Task: estimate the r2SCAN result for the (100) facet of triclinic Ti2KH2F11 (#2) (terminated by 2 F, with F beneath).
Answer: out-of-plane displacement of outer fluorine atoms (positive away from the slab centre) 0.04 Å